Simulation summary

compound, space group, functional, result
PrSn2, Cmmm, PBEsol, conventional cell volume (12 atoms) 311.0 Å³; volume per atom 25.92 Å³
Y3Nb2CTe3, P4/mmm, r2SCAN+rVV10, conventional cell volume 207.0 Å³; number of formula units Z 1
Ca2GeS3, C2/c, BLYP, conventional cell volume 580.2 Å³; number of atoms in the cell 24
S3SeW2, P3m1, GFN1-xTB (tight binding), conventional cell volume 104.6 Å³; number of formula units Z 1
Mg3Ga2S6, R-3m, r²SCAN, conventional cell volume (hexagonal axes) 658.0 Å³; number of atoms in the cell 33
NiTi3, P4/mmm, HSE06, conventional cell volume 60.31 Å³; number of formula units Z 1; volume per atom 15.08 Å³
N3NbTa2, P-62m, PET-OMat-S (machine-learned potential), conventional cell volume (Z = 1) 69.53 Å³
Ag2Sn3Sr, P6/mmm, TPSS, conventional cell volume 158.3 Å³; number of atoms in the cell 6
C4CrTaTi4, P3m1, PET-OMat-S (machine-learned potential), conventional cell volume (Z = 1) 121.1 Å³
Be4SiP4, P63mc, r²SCAN, conventional cell volume 264.6 Å³; number of formula units Z 2
AcCsSe2, P63/mmc, PBEsol, conventional cell volume 298.3 Å³; number of formula units Z 2
Dy2Au3Ga5, Ibam, r²SCAN, conventional cell volume (Z = 4) 768.4 Å³